Calculated properties

Ba2MnPt4Sn3 [P-4m2]; r²SCAN; distance between the nearest manganese and platinum atoms: 2.69 Å; distance between the nearest platinum and tin atoms: 2.69 Å; distance between the nearest barium and platinum atoms: 3.55 Å
Y5Al2Sn [I4/mcm]; r²SCAN; Al–Al nearest-neighbor distance: 2.81 Å; distance between the nearest yttrium and aluminum atoms: 3.08 Å; distance between the nearest yttrium and tin atoms: 3.31 Å